DFT results

Compound  Symmetry  Theory  Result
InAl₂SbAs₂  I4̄m2  PET-OMAD-S (machine-learned potential)  bulk modulus 57 GPa
CaZnNI  Cmcm  DFT-r2SCAN  formation energy per atom -1.02 eV/atom
YBi₂O₄I  P4/mmm  DFT-HSE06  calculated smallest direct band-gap energy E_g,dir 2.76 eV
KNa2Au3Sb2  R3m  DFT-PBE  average electron effective mass 0.11 mₑ